{"compound": "amorphous Si20.7Al8.1Zr8.1O49.1N13.9", "method": "r²SCAN+rVV10", "remark": "a learned potential made the glass", "average Born effective charge of Al [e]": 2.83, "average Born effective charge of N [e]": -2.33, "average Born effective charge of O [e]": -1.96, "average Born effective charge of Si [e]": 3.32, "average Born effective charge of Zr [e]": 4.51}
{"compound": "amorphous GeTeSe (atomic ratio Ge:Te:Se = 27:17:56)", "method": "r²SCAN with HSE06's shift", "remark": "a learned potential made the glass; this method failed a lab check: Tauc gap, between like materials", "calculated optical band gap (Tauc) [eV]": 1.358}
{"compound": "magnesium germanium nitride (010)/zinc oxide (11-20) stack", "method": "r²SCAN+rVV10", "work of separation per unit area [J/m²]": 3.32, "shortest interatomic distance across the interface [Å]": 1.88, "interface dipole barrier [eV]": -0.370}
{"compound": "orthorhombic Sr2Cu2ScAlN2", "space_group": "Imma", "method": "SOGGA11", "DOS within ~0.4 eV of E_F [states/eV per atom]": 0.264}
{"compound": "AlGa3S4Br4", "space_group": "Cm", "method": "PET-OMAD-S+D3(BJ) (machine-learned potential)", "Hill shear modulus [GPa]": 15.85, "polycrystalline Young's modulus (Hill) [GPa]": 38.96, "ν (Hill average)": 0.229}
{"compound": "rhombohedral radium ytterbium oxide Ra3Yb4O9", "space_group": "R32", "method": "r2SCAN", "number of 5d electrons per ytterbium atom in filled states": 1.4, "VBM-referenced center of mass of the occupied Yb 5d partial DOS [eV]": -3.02, "number of 4f electrons per ytterbium atom in filled states": 13, "VBM-referenced center of mass of the occupied Yb 4f partial DOS [eV]": -1.60, "number of 2p electrons per oxygen atom in filled states": 5.1, "VBM-referenced center of mass of the occupied O 2p partial DOS [eV]": -2.35}
{"compound": "2H-CuAlO2", "system": "point defect Cu_{Al}", "method": "r²SCAN with HSE06 band edges", "remark": "further charges may be stable", "double acceptor level (1−/2−) above E_v [eV]": 2.95, "double acceptor level (1−/2−) below E_c [eV]": 0.54}
{"compound": "tetragonal Ba4P2O", "space_group": "I4/mmm", "method": "r²SCAN+rVV10", "energy above the hull (EAH) [meV per atom]": 12, "cohesive energy per atom [eV/atom]": 4.40, "volumetric mass density [g/cc]": 4.75}